First-principles data

r2SCAN predicts that CoIr2Te4 (No. 227) (remark: the magnetic order is undecided) has a magnetic moment per formula unit of 0.00 μB. r²SCAN+U gives Rb2HfF6 (No. 225) a net moment of 0.00 μB/formula unit. PBE predicts that BaAg (No. 63) has a magnetic moment per formula unit of 0.00 μB. BEEF-vdW gives β1-K2UF6 (remark: other calculations of this phase find no net moment) a M_tot per f.u. of 2.00 μ_B.